Computed values

a PtCoO2 (0001)/TiSi (001) stack was studied in r²SCAN+rVV10, where its work of separation equals 5.77 J/m², its shortest distance across equals 2.28 Å and its contact potential equals 1.38 eV.
an AuZn (110)/HgIn (11-20) stack was studied in r²SCAN+rVV10, where its work of separation equals 1.45 J/m², its shortest distance across equals 2.77 Å and its contact potential equals 0.811 eV.
a VN (100)/Ti5Se4 (110) stack was studied in r²SCAN+rVV10, where its work of separation equals 1.09 J/m², its shortest distance across equals 2.06 Å and its contact potential equals 0.17 eV.
Within r²SCAN+rVV10, a Bi2O2Se (103)/cubic CdS (110) stack is found to have a work of separation of 0.75 J/m², a shortest distance across of 2.24 Å and an interface dipole of -0.51 eV.
Cmce BaSiN2(010) on Pnnm OsAs2(010) was studied in r²SCAN+rVV10, where its work of separation equals 0.677 J/m², its shortest distance across equals 3.32 Å and its interface dipole equals -3.40 eV.
Within r²SCAN+rVV10, an As2Te3 (001)/CaMg2As2 (0001) stack is found to have a work of separation of 0.515 J/m², a shortest distance across of 2.58 Å and an interface dipole of 0.659 eV.
P4/nmm LaCuOSe(102) on P-4m2 InGaAs2(100) [zincblende (110)] was studied in r²SCAN+rVV10, where its work of separation equals 0.78 J/m², its shortest distance across equals 2.23 Å and its interface dipole equals -0.87 eV.
Within r²SCAN+rVV10, a Mg3P2 (100)/tetragonal BaTiO3 (100) stack is found to have a work of separation of 0.884 J/m², a shortest distance across of 2.01 Å and an interface dipole of -0.285 eV.